DFT results

Task: estimate the DFT (PBEsol) result for Al$_{2}$B$_{4}$N$_{3}$P$_{3}$ in Cm.
Answer: unit-cell volume (Z = 2) 250.2 Å³

Q: What does Stillinger-Weber (force field) give for Cd$_{4}$ZnHgS$_{6}$ in P1?
A: The unit-cell volume is 288.1 Å³ and the number of atoms in the cell is 12.

Q: What does MACE-MPA-0 (machine-learned potential) give for Nb8Ta3AlMo4 in Pm-3m?
A: The unit-cell volume is 277.4 Å³, the number of atoms in the cell is 16 and the volume per atom is 17.33 Å³.

Q: What does PET-OMAD-S (machine-learned potential) give for CaPd$_{2}$Si$_{2}$ in I4/mmm?
A: The unit-cell volume is 170.1 Å³ and the number of formula units Z is 2.

Task: estimate the HSE06+D3 result for PbBi$_{7}$O$_{8}$Cl$_{8}$ in P4mm.
Answer: unit-cell volume (Z = 1) 432.5 Å³

Q: What does r²SCAN+U give for AgCo(SeO$_{3}$)$_{2}$ in Pna2$_{1}$?
A: The unit-cell volume (40 atoms) is 516.4 Å³.

Task: estimate the WC result for KLaTi$_{2}$O$_{6}$ in Fm-3m.
Answer: unit-cell volume (40 atoms) 469.7 Å³

Q: What does DFT (PBEsol) give for Cs$_{2}$PdAs$_{2}$ in Cmcm?
A: The unit-cell volume (Z = 4) is 657.5 Å³ and the volume per atom is 32.87 Å³.

Task: estimate the PBE+D3(BJ) result for K2MgH2F2 in I4/mmm.
Answer: unit-cell volume (Z = 2) 220.4 Å³

Q: What does HISS give for Ca$_{2}$Ir$_{3}$Si in R-3m?
A: The unit-cell volume (hexagonal axes, Z = 3) is 305.4 Å³.

Q: What does DFT (PBE) give for TaVO$_{5}$ in I4mm?
A: The unit-cell volume is 241.2 Å³, the number of formula units Z is 2 and the volume per atom is 17.23 Å³.

Q: What does r²SCAN+U+rVV10 give for Cu$_{3}$NiCl$_{8}$ in C2/m?
A: The unit-cell volume is 491.5 Å³, the number of atoms in the cell is 24 and the volume per atom is 20.48 Å³.

Q: What does r²SCAN+rVV10 give for Zn$_{2}$GaPN$_{4}$ in Pmn2$_{1}$?
A: The unit-cell volume (Z = 2) is 168.6 Å³.

Task: estimate the r²SCAN+U result for Na$_{2}$CeNpBr$_{8}$ in P-1.
Answer: unit-cell volume (Z = 1) 418.0 Å³

Q: What does OFR2 give for CaY2Ag2Au in I4mm?
A: The unit-cell volume (Z = 4) is 557.0 Å³.

Q: What does rev-vdW-DF2 give for CoFeSe2 in P-4m2?
A: The unit-cell volume (4 atoms) is 71.60 Å³.

Task: estimate the DFT (r2SCAN) result for Ca$_{2}$YGe$_{2}$Si$_{2}$ in P4$_{2}$/nmc.
Answer: unit-cell volume (14 atoms) 310.2 Å³

Task: estimate the HSEsol+SOC result for CaCu2Sn2 in C2/m.
Answer: unit-cell volume (10 atoms) 206.9 Å³

Task: estimate the rev-vdW-DF2 result for TlGaSTe in P3m1.
Answer: unit-cell volume 233.7 Å³ and number of formula units Z 2

Q: What does hybrid DFT (HSE06) give for lanthanum niobate in I4$_{1}$/amd?
A: The unit-cell volume is 393.2 Å³ and the number of atoms in the cell is 24.

Q: What does rev-vdW-DF2 give for TiMo$_{2}$S$_{4}$Te$_{2}$ in P3m1?
A: The unit-cell volume (Z = 1) is 189.7 Å³.

Q: What does DFT (PBEsol) give for KZnLaH6 in P3m1?
A: The unit-cell volume is 97.15 Å³ and the number of formula units Z is 1.

Q: What does DFT (r2SCAN) give for Lu5ScBi3Te3 in Cm?
A: The unit-cell volume (24 atoms) is 678.1 Å³.

Task: estimate the PET-OMat-S (machine-learned potential) result for YScAl$_{2}$O$_{6}$ in P-3m1.
Answer: unit-cell volume (10 atoms) 113.0 Å³

Task: estimate the DFT (PBEsol) result for L21 TiRu$_{2}$Si.
Answer: unit-cell volume (Z = 4) 209.3 Å³

Task: estimate the DFT (r2SCAN) result for B2AsSb in R3m.
Answer: unit-cell volume (hexagonal axes, Z = 3) 191.4 Å³

Task: estimate the DFT (r2SCAN) result for RbLi5H4At2 in C222.
Answer: unit-cell volume (24 atoms) 446.7 Å³

Task: estimate the r²SCAN+rVV10 result for Cs$_{2}$CuInCl$_{6}$ in P-3m1.
Answer: unit-cell volume 274.7 Å³, number of atoms in the cell 10 and volume per atom 27.47 Å³

Task: estimate the DFT (PBEsol) result for nickel monosilicide in Pmmn.
Answer: unit-cell volume (4 atoms) 45.20 Å³ and volume per atom 11.30 Å³

Q: What does DFT (r2SCAN) give for Ta3Sb5O16 in P1?
A: The unit-cell volume is 323.3 Å³ and the number of atoms in the cell is 24.

Task: estimate the r²SCAN+SOC result for NiAl3 in Cmcm.
Answer: unit-cell volume 230.9 Å³ and number of formula units Z 4

Q: What does DFT (LDA) give for K2RbBiF6 in R3?
A: The unit-cell volume (hexagonal axes) is 581.4 Å³ and the number of formula units Z is 3.